Simulation summary

SrZnAl₂ [Cmcm]
functional: r²SCAN
reflectance (450 nm): 60 %
reflectance (550 nm): 57 %
reflectance (633 nm): 56 %
reflectance (650 nm): 56 %